{"formula": "Al2TeSe4", "sg": "I4/m", "case": "-1% uniaxial strain along [110]", "xc": "GW (G0W0@HSE06)", "calculated E_gap [eV]": 2.74}
{"formula": "Bi2 F11 La1", "sg": "Ibam, #72", "xc": "HSE06 hybrid DFT", "calculated band gap in the presence of spin-orbit coupling [eV]": 0.00}
{"formula": "In2 Ir4 Nb3 Sb3", "sg": "P-43m, #215", "xc": "r2SCAN meta-GGA", "r2SCAN electronic dielectric constant": 19.50}
{"formula": "Cd1 F8 Mn2 Pb1", "sg": "Cmmm, #65", "xc": "HSE06 hybrid DFT", "maximum absolute local magnetic moment on Mn (atomic-sphere integration) [μB]": 4.25}
{"formula": "MoRhPd2", "sg": "R3m", "xc": "r2SCAN meta-GGA", "DOS(EF) [per eV per atom]": 0.88}
{"formula": "YbSe4Br6", "sg": "P-1", "xc": "r2SCAN+rVV10", "abs(m_spin) on Yb (SOC) [μB]": 0.55, "total spin magnetization with SOC [μB per formula unit]": 0.10}
{"formula": "Zn0.625Mg0.375S0.875Se0.125/ZnSe on ZnSe(001)", "xc": "HSE06 + SOC", "conduction band offset of ZnSe with respect to Zn0.625Mg0.375S0.875Se0.125 [eV]": -0.252, "valence band offset of Zn0.625Mg0.375S0.875Se0.125 with respect to ZnSe [eV]": -0.720, "calculated energy gap of Zn0.625Mg0.375S0.875Se0.125 [eV]": 3.295, "calculated energy gap of ZnSe [eV]": 2.323}
{"formula": "Sc2AsTe", "sg": "P63/mmc", "xc": "r2SCAN+rVV10, harmonic", "min. optical phonon freq. at Γ (DFT-r2SCAN, neg. if imag.) [cm^-1]": 83, "highest Γ-point phonon frequency without LO-TO splitting (r2SCAN) [cm^-1]": 267, "min. cell-doubling phonon freq. (r2SCAN, imaginary as negative) [cm^-1]": 45, "r2SCAN imaginary soft-mode frequency (most negative value, 0 if none) [cm^-1]": 0, "highest r2SCAN phonon frequency [cm^-1]": 267, "mode-averaged phonon frequency ω_avg from the r2SCAN meta-GGA [cm^-1]": 173}